Simulation summary

hybrid DFT (HSE06) run on amorphous HfAl2O5, Ga on Al's site (remark: this method missed its lab check; a learned potential made the glass; only 3 of 6 sites gave a value; often inside a band) finished: standard deviation over sites of the vertical level above valence band (charge -1 to -2) = 0.21 eV
r²SCAN+rVV10 with HSE06 band edges run on BiO2(111)/Si(111) finished: valence offset (film less substrate) = -1.93 eV, conduction offset (film less substrate) = -0.74 eV